Calculated properties

crystal	symmetry	case	theory	remark	result
Pt2CdZn	P4/mmm	-	r2SCAN	-	rms displacement along one axis at 0 K (Pt) 0.031 Å; rms displacement along one axis at 0 K (Cd) 0.036 Å; rms displacement along one axis at 0 K (Zn) 0.041 Å
FeRuIr	Imm2, No. 44	ruthenium-99 Mössbauer spectra	r2SCAN	-	isomer shift against Ru metal (Ru) -0.09 mm/s
Y4ZnN2S	P-6m2	-	r2SCAN	-	nearest neighbours (Y–N) 2.40 Å; nearest neighbours (Y–S) 2.80 Å; nearest neighbours (Y–Zn) 3.02 Å
NaCaAlH6	F-43m, No. 216	-	r2SCAN	-	energy above hull 20 meV/atom; cohesive energy 2.65 eV/atom; density 1.75 g/cm³
α-zinc phosphate	-	-	r2SCAN	-	bulk over shear modulus 1.68; longitudinal sound speed 4.22 km/s; transverse sound speed 2.43 km/s; mean sound speed 2.70 km/s; Debye temperature 343 K; minimum lattice thermal conductivity 0.92 W/(m K)
BaCuMgF7	P21/c, No. 14	T = 300 K	r2SCAN	-	lattice thermal conductivity (a) 2.1 W/(m K); lattice thermal conductivity (b) 2.3 W/(m K); lattice thermal conductivity (c) 2.5 W/(m K)
VCoNi2	Amm2, No. 38	-	r2SCAN	-	shear modulus 104 GPa; Young's modulus 270 GPa; Poisson ratio 0.30; density 8.66 g/cm³; hydrostatic bulk modulus 219 GPa; universal anisotropy index 0.25
TaCuAl6	P4/mmm, No. 123	neutral Cu-site vacancy (V(Cu)), 32-atom host supercell, chemical potentials taken from the elemental phases	r²SCAN-L	doubtful: it includes the strain energy of another functional's geometry	formation energy 0.94 eV
Cd2HgZnS4	P3m1	-	AM05	-	elastic constant C13 42.59 GPa; elastic constant C33 102.4 GPa; elastic constant C44 16.64 GPa; Poisson's ratio (Hill average) 0.355; longitudinal speed of sound in a polycrystal 3.984 km/s; transverse speed of sound in a polycrystal 1.888 km/s
NiIn2	Fm-3m, No. 225	-	the RPA on formation and cohesion (on r²SCAN's orbitals)	-	cohesive energy by the RPA 3.22 eV per atom
Zr5Ga6	Cmmm, No. 65	-	r2SCAN	-	elastic constant (C44) 70.8 GPa; elastic constant (C55) 124 GPa; elastic constant (C66) 69.3 GPa
Ga2AlB2As5 (11-20)	R3m, No. 160	thickness t = 5.6 Å	LDA	-	work function 5.14 eV